Q: What does r²SCAN give for orthorhombic ZnAg$_2$KF$_5$ (Immm)?
A: The avg. Bader charge (K) is 0.90 e, the avg. Bader charge (Ag) is 0.77 e, the avg. Bader charge (Zn) is 1.50 e and the avg. Bader charge (F) is -0.79 e.

Task: estimate the HSE06 result for the (10-11) surface of BaSrSeS (R3m) (ending in half a plane of Se over Sr, from the bulk band edges).
Answer: CBM depth below vacuum 2.89 eV

Q: What does PBEsol+SOC give for triclinic C$_4$H$_{10}$Br$_2$CuN$_{10}$ (P$\bar{1}$)?
A: The largest single-site spin moment (m$_{max}$) is 0.480 Bohr magnetons and the largest orbital moment magnitude on any atom is 0.016 Bohr magnetons.

Q: What does HSE06@PBE give for monoclinic HgZnCd$_2$S$_4$ (Pc) (2:2 superlattice)?
A: The calculated bandgap energy is 1.67 eV.

Task: estimate the PET-OMAD-S (machine-learned potential) result for rhombohedral GaCdSbS (R3m).
Answer: ΔH$_f$ -0.38 eV/atom

Task: estimate the r2SCAN+rVV10 result for tetragonal SnO$_2$(101) on a rhombohedral Ba$_3$W$_2$O$_9$(11$\bar{2}$0) substrate.
Answer: W$_{sep}$ 0.94 J/m^2, shortest distance across the interface 2.19 Å and interfacial dipole shift 2.91 eV

Q: What does r2SCAN+U give for orthorhombic Ti$_4$FeMgO$_{10}$ (Amm2)?
A: The mean Mg on-site force constant is 170 N/m, the mean Fe on-site force constant is 161 N/m, the mean Ti on-site force constant is 362 N/m and the mean O on-site force constant is 218 N/m.

Q: What does r²SCAN give for tetragonal Ag$_2$NbHfGe$_4$ (P4mm)?
A: The ρλ figure of merit along the worst transport axis is 52.4 ×10⁻¹⁶ Ω m².

Q: What does r²SCAN give for Ca2Pt4Ga3Si (P-4m2)?
A: The Fermi-level density of states is 0.44 per eV per atom.

Task: estimate the HSE06 result for tetragonal PtNiTeO$_6$ (P4$_2$nm).
Answer: calculated minimum direct band gap 2.22 eV and calculated electronic band gap E$_g$ with SOC included 2.22 eV

Task: estimate the r2SCAN+U result for monoclinic VTaInO$_6$ (C2/c).
Answer: site-projected magnetic moment of V 0.79 Bohr magnetons

Task: estimate the r2SCAN+rVV10 result for monoclinic Pu$_2$ThRb$_3$Te$_6$ (C2/m).
Answer: n(Pu 5f) per atom summed over filled states 5.5, Pu 5f-band center vs. E$_F$ (occupied states) -0.87 eV, n(Te 5s) per atom summed over filled states 1.7, Te 5s-band center vs. E$_F$ (occupied states) -11.42 eV, n(Te 5p) per atom summed over filled states 4.7 and Te 5p-band center vs. E$_F$ (occupied states) -3.07 eV